First-principles data

Hg3S4Zn in P-43m, T/K = 300 / r2SCAN+rVV10 / 100 × F_cubic/F_harmonic at classical thermal displacements 25 / four-phonon scattering as a percentage of all scattering of heat-carrying phonons 43 / percentage of κ_lat carried by phonon coherences 28
4H-silicon carbide, complex of the H interstitial and O replacing C (H_i–O_C) / DFT-HSE06 / charge-state transition level (+/3+) referenced to the VBM 0.38 eV / charge-state transition level (+/3+) under the CBM 2.76 eV / charge-state transition level (-/+) referenced to the VBM 2.93 eV / charge-state transition level (-/+) under the CBM 0.21 eV